Computed values

* ZnNaK2F6 (I4/m): DFT (PBEsol) unit-cell volume (20 atoms) 285.0 Å³
* AlBe2LiO4 (R-3m): DFT (r2SCAN) unit-cell volume (hexagonal axes, Z = 3) 179.3 Å³, volume per atom 7.470 Å³
* Y4SbAs3 (Pm-3m): PET-OMAD-S (machine-learned potential) unit-cell volume 200.4 Å³, number of formula units Z 1
* EuCaCs2Cl6 (Fm-3m): r2SCAN+rVV10 unit-cell volume (Z = 4) 1311 Å³
* antiperovskite Co3SnC (Pm-3m): DFT (r2SCAN) unit-cell volume 55.95 Å³, number of atoms in the cell 5, volume per atom 11.19 Å³
* Fe64CoSi63 (Pm-3m): DFT (r2SCAN) unit-cell volume (128 atoms) 1297 Å³
* TiCo6Be2Ga3 (Immm): DFT (r2SCAN) unit-cell volume 261.6 Å³, number of formula units Z 2
* Al3Cu2 (Fmmm): HISS unit-cell volume (Z = 4) 281.6 Å³
* AlCu2Sm (Pnma): DFT (r2SCAN) unit-cell volume (Z = 4) 285.8 Å³, volume per atom 17.86 Å³
* CuZr2Hf (Cmcm): DFT (r2SCAN) unit-cell volume (Z = 4) 322.1 Å³
* AlAg2Ti (Fm-3m): PET-OMAD-S (machine-learned potential) unit-cell volume (16 atoms) 257.3 Å³
* AgHgBeInTe4 (I-4): DFT (r2SCAN) unit-cell volume (Z = 2) 496.6 Å³